Simulation summary

Ba₃AlAs₃(201) surface (space group Cmce) (Ba termination above As, Ba, As, Al, Ba, As and Ba) was studied in r2SCAN+rVV10, where its filled surface states above valence top equals 0.12 eV and its tensile surface stress averaged over directions equals 0.6 N/m. The (10-1) surface of BaAu2(SO4)4 (space group C2/m) (ending in 2 O over 2 O and S2O2) was studied in r2SCAN, where its filled surface states above valence top equals 0.33 eV and its tensile surface stress averaged over directions equals 0.4 N/m. La₄Ga₂O₉(20-1) surface (space group P2₁/c) (GaO₂ termination above La₄O₅) was studied in r2SCAN, where its filled surface states above valence top equals 0.46 eV, its empty surface states below conduction bottom equals 0.36 eV and its tensile surface stress averaged over directions equals 0.3 N/m. spinel Sn₃N₄(211) surface (space group Fd-3m) (a half-occupied layer of Sn₂N₄ termination above N) was studied in r2SCAN, where its filled surface states above valence top equals 0.95 eV and its tensile surface stress averaged over directions equals 0.4 N/m. SrNi₂F₆(10-10) surface (space group P-31m) (a half-occupied layer of SrF₂ termination above Ni) was studied in r2SCAN+U, where its filled surface states above valence top equals 0.27 eV, its empty surface states below conduction bottom equals 0.63 eV and its tensile surface stress averaged over directions equals 0.0 N/m. SrNi₂Fe(PO₄)₃(010) surface (space group Imma) (a half-occupied layer of O termination above a half-occupied layer of SrPO₂, a half-occupied layer of O and NiO₂) was studied in r2SCAN+U, where its filled surface states above valence top equals 0.57 eV, its empty surface states below conduction bottom equals 0.22 eV and its tensile surface stress averaged over directions equals 1.4 N/m. Within r2SCAN, Gd₂Si₂O₇(01-1) surface (space group P-1) (O termination above O and GdO) is found to have a filled surface states above valence top of 0.38 eV, an empty surface states below conduction bottom of 0.45 eV and a tensile surface stress averaged over directions of 1.0 N/m. Within r2SCAN+rVV10, Ba₂BiInSe₅(100) surface (space group Cmc2₁) (Ba₂BiInSe₅ termination above Ba₂BiInSe₅) is found to have a filled surface states above valence top of 0.10 eV and a tensile surface stress averaged over directions of 0.0 N/m. The (100) surface of BaCoF5 (space group P212121) (ending in F over F (out of CoF), Ba, Co (out of CoF) and F) was studied in r2SCAN+U, where its filled surface states above valence top equals 0.48 eV and its tensile surface stress averaged over directions equals 0.1 N/m. GeV₂O₄F₂(010) surface (space group Pnma) (F termination above VO) was studied in r2SCAN+U, where its filled surface states above valence top equals 0.63 eV and its tensile surface stress averaged over directions equals 0.5 N/m. Ta₄Rh₅Sb₅(110) surface (space group I-4) (a half-occupied layer of Sb termination above Rh) was studied in r2SCAN, where its filled surface states above valence top equals 0.44 eV, its empty surface states below conduction bottom equals 0.48 eV and its tensile surface stress averaged over directions equals 1.8 N/m. ordered Hf₀.₈₇₅Zr₀.₁₂₅O₂(11-3) surface (space group P-1) (4 O termination above 4 O and 4 O) was studied in r2SCAN, where its filled surface states above valence top equals 0.37 eV and its tensile surface stress averaged over directions equals 3.3 N/m.